With HSE06+D3(BJ), we obtain for Mo2VWS8 (space group P-6m2) a cell volume of 198.9 Å³ and a number of atoms in the cell of 12.

Calculations on AgTi (space group Pmma) with HSE06 yield a unit cell volume (4 atoms) of 69.60 Å³.

Calculations on Ca2P2S6 (space group P2_1/c) with r²SCAN yield a conventional cell volume (20 atoms) of 443.0 Å³.

Calculations on HfPdAgAl (space group F-43m) with HISS yield a cell volume of 271.0 Å³ and a number of atoms in the cell of 16.